Ca4Pt7Ga6 (#229) was studied in r2SCAN, where its enthalpy of formation equals -0.95 eV per atom.